First-principles data

Compound & Symmetry & Case & Functional & Remark & Result \\
\hline
monoclinic AlNbO$_4$ & - & aluminum-site vacancy ($\mathrm{V_{Al}}$) & r²SCAN with HSE06 band edges & further charges may be stable & charge-state transition level (0/+) referenced to the VBM 1.19 eV; charge-state transition level (0/+) under the CBM 3.49 eV; charge-state transition level (-/0) referenced to the VBM 1.56 eV; charge-state transition level (-/0) under the CBM 3.11 eV; charge-state transition level (3-/2-) referenced to the VBM 2.31 eV; charge-state transition level (3-/2-) under the CBM 2.36 eV \\
BaSr2AlO4F & I4/mcm & K on Ba's site & r²SCAN with HSE06 band edges & further charges may be stable & charge-state transition level (-/0) referenced to the VBM 1.09 eV; charge-state transition level (-/0) under the CBM 5.03 eV \\